BaZn$_{2}$Si$_{2}$ (I4/mmm, tetragonal) was studied in BEEF-vdW, where its cell volume equals 209.6 Å³, its number of atoms in the cell equals 10 and its volume per atom equals 20.96 Å³. W$_{2}$Mo$_{3}$ (C2/m, monoclinic) was studied in rev-vdW-DF2, where its cell volume equals 157.4 Å³ and its number of atoms in the cell equals 10.